First-principles data

SnSr3Se4 (P4/mmm, tetragonal)
functional: r²SCAN+rVV10
bulk modulus B: 48 GPa

La(SeO3)2 (C2/c)
functional: r²SCAN
remark: has imaginary modes; may be too low, without LO-TO splitting
highest lattice vibrational frequency: 821 cm-1

Rb2Zn2AsSb (P-6m2), on the lattice of K2Zn2AsSb
functional: mBJ
calculated energy band gap: 0.81 eV

Al3AuCo2Zr3 (P-62m, hexagonal)
functional: r²SCAN
V/N: 16.8 Å3/atom

NiRu5 (P-6m2, hexagonal), +2.4% uniaxial strain along [1-100]
functional: PBEsol
V/N: 13.1 Å3/atom

BeRb2SiTe2Se2 (Fdd2, orthorhombic)
functional: r²SCAN+rVV10
E_form: -0.87 eV atom⁻¹

Zn3AgKS2O2 (Cm, monoclinic)
functional: LDA
E_form: -1.01 eV atom⁻¹

PtCd2Na3O6 (C2/m, monoclinic)
functional: r²SCAN
calculated band gap of the insulating spin channel: 2.65 eV

SnZrS3 (Pnma, orthorhombic)
functional: r²SCAN with spin–orbit coupling
remark: The undoped crystal's own electrons and holes change the coefficient by 10 μV/K or more up to 10¹⁸ per cm³ at 900 K, and the second set's often at heavier doping and lower temperature too. Those values hang on the gap, and on giving electrons and holes the same relaxation time. r2SCAN usually makes a gap too narrow. HSE06 gives these bands a gap of 1.52 eV
intrinsic electrical conductivity in the a direction divided by the relaxation time at 600 K: 9.4e-05 ×10¹⁸ per Ω m s
intrinsic electrical conductivity in the a direction divided by the relaxation time at 900 K: 0.0052 ×10¹⁸ per Ω m s
undoped electrical conductivity over relaxation time along the b axis at 600 K: 0.00033 ×10¹⁸ per Ω m s
undoped electrical conductivity over relaxation time along the b axis at 900 K: 0.022 ×10¹⁸ per Ω m s
σc/τ (undoped, 600 K): 5.8e-05 ×10¹⁸ per Ω m s
σc/τ (undoped, 900 K): 0.0035 ×10¹⁸ per Ω m s

CoNiKCl6 (P312, trigonal)
functional: r²SCAN+U+rVV10
Ni magnetic moment: 1.67 Bohr magnetons
Cl magnetic moment: 0.04 Bohr magnetons

In4GaScN6 (P3)
functional: PBEsol
V/N: 14.5 Å3/atom

ScBi (P63/mmc)
functional: vdW-DF-cx
DOS within ~0.4 eV of EF: 0.281 states/eV per atom